Calculated properties

## LiNb3O8 [C2/c], p-type carriers
r2SCAN + spin-orbit coupling results
Seebeck coefficient S at T = 300 K and doping concentration 1e+18 cm⁻³: 669 uV/K
Seebeck coefficient S at T = 300 K and doping concentration 1e+19 cm⁻³: 471 uV/K
Seebeck coefficient S at T = 300 K and doping concentration 1e+20 cm⁻³: 281 uV/K
Seebeck coefficient S at T = 300 K and doping concentration 1e+21 cm⁻³: 132 uV/K

## Ca2P2S6 [P2_1/c], p-type carriers
HSE06 + spin-orbit coupling results
Seebeck coefficient S at T = 300 K and doping concentration 1e+18 cm⁻³: 691 uV/K
Seebeck coefficient S at T = 300 K and doping concentration 1e+19 cm⁻³: 493 uV/K
Seebeck coefficient S at T = 300 K and doping concentration 1e+20 cm⁻³: 297 uV/K
Seebeck coefficient S at T = 300 K and doping concentration 1e+21 cm⁻³: 118 uV/K

## Ag2GeO3 [Cmc2_1], p-type carriers
r2SCAN + spin-orbit coupling results
remark: The undoped crystal's own electrons and holes change the coefficient by 10 μV/K or more up to 10¹⁸ per cm³ at 300 K, up to 10²⁰ at 600 K and up to 10²⁰ at 900 K, and the second set's often at heavier doping and lower temperature too. Those values, of which some even have their sign reversed, hang on the gap, and on giving electrons and holes the same relaxation time. r2SCAN usually makes a gap too narrow. HSE06 gives these bands a gap of 1.18 eV
Seebeck coefficient S at T = 300 K and doping concentration 1e+18 cm⁻³: 207 uV/K
Seebeck coefficient S at T = 300 K and doping concentration 1e+19 cm⁻³: 421 uV/K
Seebeck coefficient S at T = 300 K and doping concentration 1e+20 cm⁻³: 239 uV/K
Seebeck coefficient S at T = 300 K and doping concentration 1e+21 cm⁻³: 105 uV/K

## TiSnF6 [C2/c], electron transport
r2SCAN + spin-orbit coupling results
remark: The electrons are so heavy that they may hop rather than move in bands, which the calculation assumes
Seebeck coefficient S at T = 300 K and doping concentration 1e+18 cm⁻³: -782 uV/K
Seebeck coefficient S at T = 300 K and doping concentration 1e+19 cm⁻³: -584 uV/K
Seebeck coefficient S at T = 300 K and doping concentration 1e+20 cm⁻³: -386 uV/K
Seebeck coefficient S at T = 300 K and doping concentration 1e+21 cm⁻³: -193 uV/K

## Mg2InPN4 [Pmn2_1], p-type carriers
HSE06 + spin-orbit coupling results
Seebeck coefficient S at T = 300 K and doping concentration 1e+18 cm⁻³: 660 uV/K
Seebeck coefficient S at T = 300 K and doping concentration 1e+19 cm⁻³: 462 uV/K
Seebeck coefficient S at T = 300 K and doping concentration 1e+20 cm⁻³: 268 uV/K
Seebeck coefficient S at T = 300 K and doping concentration 1e+21 cm⁻³: 90 uV/K

## Au2S [Pn-3m], holes
r2SCAN + spin-orbit coupling results
Seebeck coefficient S at T = 300 K and doping concentration 1e+18 cm⁻³: 415 uV/K
Seebeck coefficient S at T = 300 K and doping concentration 1e+19 cm⁻³: 227 uV/K
Seebeck coefficient S at T = 300 K and doping concentration 1e+20 cm⁻³: 95 uV/K
Seebeck coefficient S at T = 300 K and doping concentration 1e+21 cm⁻³: 46 uV/K

## Al2SnO(BO3)2 [R32], p-type carriers
r2SCAN + spin-orbit coupling results
remark: The holes are so heavy that they may hop rather than move in bands, which the calculation assumes
Seebeck coefficient S at T = 300 K and doping concentration 1e+18 cm⁻³: 793 uV/K
Seebeck coefficient S at T = 300 K and doping concentration 1e+19 cm⁻³: 594 uV/K
Seebeck coefficient S at T = 300 K and doping concentration 1e+20 cm⁻³: 396 uV/K
Seebeck coefficient S at T = 300 K and doping concentration 1e+21 cm⁻³: 196 uV/K

## Zr2ON2 [P1], holes
r2SCAN + spin-orbit coupling results
Seebeck coefficient S at T = 300 K and doping concentration 1e+18 cm⁻³: 601 uV/K
Seebeck coefficient S at T = 300 K and doping concentration 1e+19 cm⁻³: 404 uV/K
Seebeck coefficient S at T = 300 K and doping concentration 1e+20 cm⁻³: 214 uV/K
Seebeck coefficient S at T = 300 K and doping concentration 1e+21 cm⁻³: 63 uV/K